Computed values

r2SCAN meta-GGA gives the thorium iridium sulfide Th2IrS (space group #166) a magnetic moment per formula unit of 0.00 μB.
r2SCAN meta-GGA gives Ba2Rh3In intermetallic (space group #166) a magnetic moment per formula unit of 0.00 μB.
r2SCAN+rVV10 predicts that BaGe2Te5 (space group #1) has a magnetic moment per formula unit of 0.00 μB.
DFT (PBEsol) gives Mg3ErTe4 (space group Cmmm) (remark: another spin order may be lower) a magnetic moment per formula unit of 2.32 μB.